Simulation summary

We ran r2SCAN+rVV10 on the (10-1) facet of C<sub>3</sub>H<sub>6</sub>N<sub>7</sub>NaO<sub>2</sub> (space group C2/c) (top layer half a layer of Na, then N) and found that its energy of filled surface states above the top of the valence band is 0.14 eV and its average surface stress (f<sub>xx</sub> + f<sub>yy</sub>)/2 (positive in tension) is 0.5 N/m.
We ran r2SCAN on the (110) facet of barium tin oxide (Ba<sub>2</sub>Sn<sub>3</sub>O<sub>8</sub>) (space group C2/m) (top layer O, then O and Ba) and found that its energy of filled surface states above the top of the valence band is 0.32 eV and its average surface stress (f<sub>xx</sub> + f<sub>yy</sub>)/2 (positive in tension) is 1.2 N/m.
When the (110) surface of LaAlO3 (space group Imma) (ending in half a plane of LaO3 over Al) is calculated with r2SCAN, the energy of filled surface states above the top of the valence band is 0.31 eV and the average surface stress (f<sub>xx</sub> + f<sub>yy</sub>)/2 (positive in tension) is 0.7 N/m.
We ran r2SCAN+rVV10 on the (111) facet of H<sub>5</sub>As<sub>3</sub>O<sub>10</sub> (space group P-1) (top layer H, then half a layer of O, half a layer of O and O) and found that its energy of filled surface states above the top of the valence band is 0.66 eV and its average surface stress (f<sub>xx</sub> + f<sub>yy</sub>)/2 (positive in tension) is 0.6 N/m.
We ran r2SCAN on the (111) facet of sodium vanadium oxide (Na<sub>5</sub>VO<sub>5</sub>) (space group Pbcm) (top layer half a layer of Na<sub>4</sub>O<sub>2</sub>, then 2 Na) and found that its energy of filled surface states above the top of the valence band is 0.43 eV, its onset of empty surface states below the bulk CB edge is 0.11 eV and its average surface stress (f<sub>xx</sub> + f<sub>yy</sub>)/2 (positive in tension) is -0.2 N/m.
We ran r2SCAN+rVV10 on the (110) facet of strontium indium phosphide (Sr<sub>3</sub>In<sub>2</sub>P<sub>4</sub>) (space group Pnnm) (top layer P, then In, Sr and P) and found that its energy of filled surface states above the top of the valence band is 0.29 eV and its average surface stress (f<sub>xx</sub> + f<sub>yy</sub>)/2 (positive in tension) is 0.1 N/m.
When the (101) facet of purpurite (MnPO<sub>4</sub>) (top layer 2 O, then O) is calculated with r2SCAN+U, the energy of filled surface states above the top of the valence band is 0.23 eV, the onset of empty surface states below the bulk CB edge is 0.62 eV and the average surface stress (f<sub>xx</sub> + f<sub>yy</sub>)/2 (positive in tension) is 0.4 N/m.
We ran r2SCAN on the (110) surface of Ca3In2P4 (space group Pnnm) (ending in P over In, Ca and P) and found that its energy of filled surface states above the top of the valence band is 0.10 eV and its average surface stress (f<sub>xx</sub> + f<sub>yy</sub>)/2 (positive in tension) is 0.1 N/m.
When the (100) facet of beta-NaAlO<sub>2</sub> (top layer O, then NaAl) is calculated with r2SCAN, the energy of filled surface states above the top of the valence band is 1.41 eV, the onset of empty surface states below the bulk CB edge is 0.27 eV and the average surface stress (f<sub>xx</sub> + f<sub>yy</sub>)/2 (positive in tension) is -0.4 N/m.
We ran r2SCAN on the (110) facet of NaMg(SO<sub>4</sub>)F (space group C2/c) (top layer O, then NaSO) and found that its energy of filled surface states above the top of the valence band is 1.05 eV, its onset of empty surface states below the bulk CB edge is 0.14 eV and its average surface stress (f<sub>xx</sub> + f<sub>yy</sub>)/2 (positive in tension) is 0.9 N/m.
We ran r2SCAN+U on the (100) face of sarcopside-type trinickel bis(orthophosphate) (O-terminated, with NiPO2 beneath) and found that its energy of filled surface states above the top of the valence band is 0.14 eV, its onset of empty surface states below the bulk CB edge is 0.42 eV and its average surface stress (f<sub>xx</sub> + f<sub>yy</sub>)/2 (positive in tension) is 0.9 N/m.
We ran r2SCAN+rVV10 on the (11-20) facet of yttrium silver gold sulfide (Y<sub>2</sub>AgAuS<sub>4</sub>) (space group P-6m2) (top layer Y<sub>2</sub>AgAuS<sub>4</sub>, then Y<sub>2</sub>AgAuS<sub>4</sub>) and found that its energy of filled surface states above the top of the valence band is 0.18 eV and its average surface stress (f<sub>xx</sub> + f<sub>yy</sub>)/2 (positive in tension) is 0.5 N/m.